Computed values

Q: What does PBEsol give for AgSeF6 [Fm-3m, cubic]?
A: The compression modulus is 52 GPa.

Q: What does SevenNet-0 (machine-learned potential) give for CoRuNiAl [P4/mmm, tetragonal] ((2,2) superlattice)?
A: The compression modulus is 195 GPa.